Simulation summary

With G₀W₀@r²SCAN, with spin-orbit coupling where it matters, at 300 K, we obtain for RuP4 (ruthenium tetraphosphide) (space group P41212, #92) (start: r²SCAN, carriers: holes) a hole DOS effective mass (G0W0) of 2.07 mₑ.